Computed values

With r2SCAN meta-GGA, we obtain for Ti4WGe5Sb5 (P4/n, #85) a formation energy of -0.34 eV per atom. With r2SCAN+rVV10, we obtain for Tl2Te2O5 (P21/c, #14) a formation energy of -1.07 eV per atom. Calculations on Cs2LiHgBr5 (Cmc21, #36) with r2SCAN+rVV10 yield a formation energy of -1.48 eV per atom. With HSE06 hybrid DFT, we obtain for WV4C5 (P-6m2) (remark: doubtful: it includes the strain energy of another functional's geometry) a formation energy of -0.16 eV per atom. With r2SCAN+rVV10, we obtain for HgZnSiSe4 (I-4, #82) a formation energy of -0.52 eV per atom. With r2SCAN meta-GGA, we obtain for WMoRh2 (P4/mmm, #123) a formation energy of -0.17 eV per atom. Calculations on MgCd2Zn3Te6 (P3m1, #156) with mBEEF yield a formation energy of -0.60 eV per atom. Calculations on Zr3Pd3Al2Ga (Amm2, #38) with DFT-LDA (remark: doubtful: it includes the strain energy of another functional's geometry) yield a formation energy of -0.81 eV per atom. Calculations on V6Sn2C (P-62m) with r2SCAN meta-GGA yield a formation energy of -0.20 eV per atom. Calculations on Pt2NiCuAl6 (Amm2, #38) with HSE06 hybrid DFT (remark: doubtful: it includes the strain energy of another functional's geometry) yield a formation energy of -0.68 eV per atom. With TM, we obtain for Ag3ReF7 (Cm, #8) (remark: doubtful: it includes the strain energy of another functional's geometry) a formation energy of -1.43 eV per atom. With r2SCAN meta-GGA, we obtain for La8Zn2Ga (C2/m) a formation energy of -0.24 eV per atom. With r2SCAN meta-GGA, we obtain for LiCdCl3 (C2/m, #12) a formation energy of -1.63 eV per atom. Calculations on W4IrC3 (P-6m2, #187) with r2SCAN meta-GGA yield a formation energy of -0.17 eV per atom. Calculations on 1T-ZrS2 with r2SCAN meta-GGA yield a formation energy of -1.80 eV per atom. In experiments on ZrS2 (P-3m1), the formation enthalpy is -1.956 eV/atom (298 K). With r2SCAN meta-GGA, we obtain for KTlCO3 (C2/c, #15) a formation energy of -1.56 eV per atom. With r2SCAN meta-GGA, we obtain for PdAgZn3 (P21/m) a formation energy of -0.26 eV per atom. Calculations on Nb2V3Fe (P63/mmc, #194) with r2SCAN meta-GGA yield a formation energy of -0.07 eV per atom. With r2SCAN+rVV10, we obtain for TcH3C2O2Cl2 (P-1, #2) a formation energy of -0.81 eV per atom. Calculations on ZrSi5N8 (I-4, #82) with vdW-DF3-opt2 yield a formation energy of -1.12 eV per atom. Calculations on C7H7BO3 (C2/c, #15) with r2SCAN+rVV10 yield a formation energy of -0.49 eV per atom. With r2SCAN meta-GGA, we obtain for Mn2FePt8 (C2/m) a formation energy of -0.39 eV per atom. With r2SCAN meta-GGA, we obtain for Sr2AuCuAs2 (P-6m2, #187) a formation energy of -0.99 eV per atom. Calculations on Al2PSb (Pmc21, #26) with PET-OMAD-S (machine-learned potential) yield a formation energy of -0.30 eV per atom. With DFT (PBEsol), we obtain for HgAl2Te2Se2 (P1, #1) a formation energy of -0.50 eV per atom. With r2SCAN+rVV10, we obtain for Ru2SeS3 (R-3, #148) a formation energy of -0.65 eV per atom. With r2SCAN+rVV10, we obtain for La4GeAs2Se (P2/m, #10) a formation energy of -1.76 eV per atom. With HSE06 hybrid DFT, we obtain for ReCoGe (P-62m, #189) (remark: doubtful) a formation energy of 0.07 eV per atom. With r2SCAN meta-GGA, we obtain for Y2Rh12Sb7 (P-3, #147) a formation energy of -0.61 eV per atom. With r2SCAN+rVV10, we obtain for BaScBi2 (C2/m, #12) a formation energy of -0.89 eV per atom. Calculations on LuScGe2O7 (C2, #5) with optB88-vdW (remark: doubtful: it includes the strain energy of another functional's geometry) yield a formation energy of -2.69 eV per atom. With HSE06 hybrid DFT, we obtain for Cr3SnN (Pm-3m) (remark: doubtful: it includes the strain energy of another functional's geometry) a formation energy of 0.02 eV per atom.